Task: estimate the LDA result for MgLa2GeO6 [R-3].
Answer: unit cell volume (hexagonal axes) 339.0 Å³ and number of atoms in the cell 30